According to r2SCAN, Ba1 Cr1 N2 in Cmce has a field gradient Vzz (Ba) of -13.2 ×10²¹ V/m², a field gradient's asymmetry (Ba) of 0.68, a quadrupole coupling size (Ba) of 75.2 MHz, a highest NQR line (Ba) of 40.4 MHz, a field gradient Vzz (Cr) of 3.22 ×10²¹ V/m² and a field gradient's asymmetry (Cr) of 0.33.

At the r2SCAN level, Bi1 F1 S1 in P63mc shows a lattice constant a of 4.043 Å, a lattice constant c of 9.227 Å, a density of 6.612 g/cm³ and a mean distance to the nearest neighbour of 2.557 Å.